Simulation summary

HSE06 gives europium(II) tetraborate (space group Pmn21, #31) a theoretical E_gap of 4.83 eV.
r2SCAN+rVV10 predicts that Cd2Br3F (space group C2/m, #12) has a theoretical E_gap of 3.38 eV.
r2SCAN predicts that Ga2B3N5 (space group Cm, #8) (-1.5% biaxial strain in the (010) plane) has a theoretical E_gap of 3.64 eV.
HSE06 gives iron(III) tantalate (space group P2/c, #13) a theoretical E_gap of 4.05 eV.